Simulation summary

formula; space group; functional; frequency of the lowest Γ-point optical mode (negative values denote imaginary frequencies) [1/cm]; coefficient of linear expansion at 300 K averaged over the three principal axes [ppm/K]; mode-averaged Grüneisen parameter at T = 300 K; isobaric heat capacity Cp at T = 300 K [J/(mol K)]; S_298.15 [J/(mol K)]; experimental value
cubic CaF2 (calcium fluoride); Fm-3m; DFT-PBEsol; 254.1; 18.49; 1.786; 67.59; 69.18; linear thermal expansion coefficient = 18.9 10⁻⁶/K (fluorite), Grüneisen parameter = 1.7 (derived from expansion, compressibility and heat capacity), heat capacity = 66.9 J/(mol K) (fluorite, single crystal, 296.5 K), standard entropy = 68.87 J/(mol K) (fluorite, 298 K)
C16 Zr2Fe; -; PET-OMAD-S (machine-learned potential); 95.92; 7.380; 1.160; 72.45; 110.55; -